1. Bi₄Ta₂O₁₁ [P1̄, no. 2], mobile electrons: r²SCAN + SOC Seebeck coefficient at 600 K (doping 1e+18 per cm³) -714 μV/K, Seebeck coefficient at 600 K (doping 1e+19 per cm³) -516 μV/K, Seebeck coefficient at 600 K (doping 1e+20 per cm³) -320 μV/K, Seebeck coefficient at 600 K (doping 1e+21 per cm³) -135 μV/K
2. Ba5Ti2N6 [P-1], electrons: r²SCAN + SOC Seebeck coefficient at 600 K (doping 1e+18 per cm³) -596 μV/K, Seebeck coefficient at 600 K (doping 1e+19 per cm³) -399 μV/K, Seebeck coefficient at 600 K (doping 1e+20 per cm³) -208 μV/K, Seebeck coefficient at 600 K (doping 1e+21 per cm³) -65 μV/K
3. Al2SbAs [P-4m2], holes: HSE06 + SOC Seebeck coefficient at 600 K (doping 1e+18 per cm³) 526 μV/K, Seebeck coefficient at 600 K (doping 1e+19 per cm³) 335 μV/K, Seebeck coefficient at 600 K (doping 1e+20 per cm³) 178 μV/K, Seebeck coefficient at 600 K (doping 1e+21 per cm³) 72 μV/K
4. Cd₅TeS₄ [R3m, no. 160], free holes: r²SCAN + SOC (remark: The undoped crystal's own electrons and holes change the coefficient by 10 μV/K or more up to 10¹⁹ per cm³ at 300 K, up to 10¹⁹ at 600 K and up to 10²⁰ at 900 K, and the second set's often at heavier doping and lower temperature too. Those values, of which some even have their sign reversed, hang on the gap, and on giving electrons and holes the same relaxation time. r2SCAN can close a real gap. HSE06 gives these bands a gap of 0.31 eV) Seebeck coefficient at 600 K (doping 1e+18 per cm³) -38 μV/K, Seebeck coefficient at 600 K (doping 1e+19 per cm³) 32 μV/K, Seebeck coefficient at 600 K (doping 1e+20 per cm³) 77 μV/K
5. CaTi₄(PO₄)₆ [R3̄, no. 148], mobile electrons: r²SCAN + SOC (remark: The electrons are so heavy that they may hop rather than move in bands, which the calculation assumes) Seebeck coefficient at 600 K (doping 1e+18 per cm³) -848 μV/K, Seebeck coefficient at 600 K (doping 1e+19 per cm³) -650 μV/K, Seebeck coefficient at 600 K (doping 1e+20 per cm³) -452 μV/K, Seebeck coefficient at 600 K (doping 1e+21 per cm³) -252 μV/K
6. Na₃MoO₃F₃ [R3, no. 146], mobile electrons: HSE06 + SOC Seebeck coefficient at 600 K (doping 1e+18 per cm³) -719 μV/K, Seebeck coefficient at 600 K (doping 1e+19 per cm³) -521 μV/K, Seebeck coefficient at 600 K (doping 1e+20 per cm³) -324 μV/K, Seebeck coefficient at 600 K (doping 1e+21 per cm³) -136 μV/K
7. ZnGaAlSe₄ [I4̄, no. 82], mobile electrons: r²SCAN + SOC Seebeck coefficient at 600 K (doping 1e+18 per cm³) -388 μV/K, Seebeck coefficient at 600 K (doping 1e+19 per cm³) -204 μV/K, Seebeck coefficient at 600 K (doping 1e+20 per cm³) -104 μV/K
8. Mg₂CdSeS₂ [Cmc2₁, no. 36], free holes: HSE06 + SOC Seebeck coefficient at 600 K (doping 1e+18 per cm³) 720 μV/K, Seebeck coefficient at 600 K (doping 1e+19 per cm³) 522 μV/K, Seebeck coefficient at 600 K (doping 1e+20 per cm³) 327 μV/K, Seebeck coefficient at 600 K (doping 1e+21 per cm³) 154 μV/K
9. Li₈PbO₆ [R3̄, no. 148], mobile electrons: r²SCAN + SOC Seebeck coefficient at 600 K (doping 1e+18 per cm³) -547 μV/K, Seebeck coefficient at 600 K (doping 1e+19 per cm³) -350 μV/K, Seebeck coefficient at 600 K (doping 1e+20 per cm³) -167 μV/K, Seebeck coefficient at 600 K (doping 1e+21 per cm³) -49 μV/K
10. AuIrSe₂ [R3̄m, no. 166], free holes: HSE06 + SOC Seebeck coefficient at 600 K (doping 1e+18 per cm³) 676 μV/K, Seebeck coefficient at 600 K (doping 1e+19 per cm³) 477 μV/K, Seebeck coefficient at 600 K (doping 1e+20 per cm³) 279 μV/K, Seebeck coefficient at 600 K (doping 1e+21 per cm³) 93 μV/K
11. hexagonal La₂O₃ [P3̄m1, no. 164], mobile electrons: HSE06 + SOC Seebeck coefficient at 600 K (doping 1e+18 per cm³) -731 μV/K, Seebeck coefficient at 600 K (doping 1e+19 per cm³) -533 μV/K, Seebeck coefficient at 600 K (doping 1e+20 per cm³) -339 μV/K, Seebeck coefficient at 600 K (doping 1e+21 per cm³) -164 μV/K
12. AgB₄O₆F [C2, no. 5], mobile electrons: r²SCAN + SOC Seebeck coefficient at 600 K (doping 1e+18 per cm³) -536 μV/K, Seebeck coefficient at 600 K (doping 1e+19 per cm³) -340 μV/K, Seebeck coefficient at 600 K (doping 1e+20 per cm³) -157 μV/K, Seebeck coefficient at 600 K (doping 1e+21 per cm³) -42 μV/K
13. half-Heusler NbIrGe [F-43m], electrons: r²SCAN + SOC (remark: The undoped crystal's own electrons and holes change the coefficient by 10 μV/K or more up to 10¹⁸ per cm³ at 900 K, and the second set's often at heavier doping and lower temperature too. Those values hang on the gap, and on giving electrons and holes the same relaxation time. HSE06 gives these bands a gap of 1.27 eV) Seebeck coefficient at 600 K (doping 1e+18 per cm³) -520 μV/K, Seebeck coefficient at 600 K (doping 1e+19 per cm³) -325 μV/K, Seebeck coefficient at 600 K (doping 1e+20 per cm³) -148 μV/K, Seebeck coefficient at 600 K (doping 1e+21 per cm³) -57 μV/K
14. cubic Na₃Sb, mobile electrons: r²SCAN + SOC (remark: The undoped crystal's own electrons and holes change the coefficient by 10 μV/K or more up to 10¹⁸ per cm³ at 900 K, and the second set's often at heavier doping and lower temperature too. Those values hang on the gap, and on giving electrons and holes the same relaxation time. r2SCAN usually makes a gap too narrow. HSE06 gives these bands a gap of 0.96 eV) Seebeck coefficient at 600 K (doping 1e+18 per cm³) -526 μV/K, Seebeck coefficient at 600 K (doping 1e+19 per cm³) -330 μV/K, Seebeck coefficient at 600 K (doping 1e+20 per cm³) -152 μV/K, Seebeck coefficient at 600 K (doping 1e+21 per cm³) -48 μV/K
15. SrCa₃Hf₄O₁₂ [Pm, no. 6], free holes: HSE06 + SOC Seebeck coefficient at 600 K (doping 1e+18 per cm³) 770 μV/K, Seebeck coefficient at 600 K (doping 1e+19 per cm³) 572 μV/K, Seebeck coefficient at 600 K (doping 1e+20 per cm³) 376 μV/K, Seebeck coefficient at 600 K (doping 1e+21 per cm³) 196 μV/K
16. W₃MoSe₈ [P6̄m2, no. 187], free holes: HSE06 + SOC Seebeck coefficient at 600 K (doping 1e+18 per cm³) 616 μV/K, Seebeck coefficient at 600 K (doping 1e+19 per cm³) 418 μV/K, Seebeck coefficient at 600 K (doping 1e+20 per cm³) 224 μV/K, Seebeck coefficient at 600 K (doping 1e+21 per cm³) 62 μV/K